- TaMnLiO4 (space group No. 74): r2SCAN+U cell volume (Z = 4) 324.5 Å³
- Hf2TeS6 (space group No. 12): r2SCAN+rVV10 cell volume (Z = 2) 425.7 Å³
- NiTi2F9 (space group No. 164): HSE12 (remark: doubtful) volume of the unit cell (Z = 1) 174.2 Å³, volume per atom 14.52 Å³
- Sn2CuLa3 (space group No. 62): r2SCAN+rVV10 unit-cell volume (24 atoms) 718.1 Å³
- Tc3Cu2La2O10 (space group No. 14): r2SCAN+U volume of the conventional unit cell 443.4 Å³, number of formula units Z 2, volume per atom 13.04 Å³
- VSc2N3 (space group No. 12): r2SCAN unit-cell volume 250.8 Å³, number of atoms in the cell 24, volume per atom 10.45 Å³
- Sc2Sr2O5 (space group No. 123): rigid-ion Morse (force field) volume of the unit cell 133.6 Å³, number of formula units Z 1, volume per atom 14.85 Å³
- Ir2CoMoHf2Si3 (space group No. 38): PBEsol unit-cell volume (18 atoms) 260.8 Å³
- Co2ZrGe2 (space group I4/mmm): HSE03 cell volume V (10 atoms) 142.4 Å³
- SiBr2 (space group Pnma): optB86b-vdW volume of the unit cell (Z = 4) 373.6 Å³
- CdSb2 (space group I4122): TM volume of the conventional unit cell 365.8 Å³, number of atoms in the cell 12
- CuAuCa2P2 (space group No. 187): PBEsol volume of the unit cell 115.0 Å³, number of atoms in the cell 6